With DD-RSH-CAM, we obtain for a Mo-on-Hf antisite defect (Mo_{Hf}) in trigonal hafnium molybdate (space group #163) (2b (0, 0, 0)) a (2+/+) double donor level above the valence band of 2.63 eV, a (2+/+) double donor level below the conduction band of 3.61 eV, a (+/0) donor level above the valence band of 3.37 eV, a donor ionization energy (+/0) of 2.87 eV, an acceptor ionization energy (0/-) of 4.45 eV and a (0/-) acceptor level below the conduction band of 1.79 eV.

Calculations on Ti2CoGa3 (space group #194) with r2SCAN meta-GGA yield a Co NQCC (absolute value) of 12.0 MHz, a highest ν_NQR(Co) of 2.57 MHz, an electric field gradient Vzz at Ga of -6.81 ×10²¹ V/m², an EFG asymmetry parameter η at the Ga site of 0.17, a Ga NQCC (absolute value) of 28.2 MHz and a highest ν_NQR(Ga) of 14.2 MHz.

With r2SCAN meta-GGA, we obtain for LiRhF4 (space group Cmmm) (+2.4% uniaxial strain along [010], other dimensions held) a softest optical mode frequency at q = 0 (negative if unstable) of 61.41 cm⁻¹.

With r²SCAN+D4, we obtain for Ba3In2As2P2 (space group #5) a formation enthalpy of -1.0 eV atom⁻¹.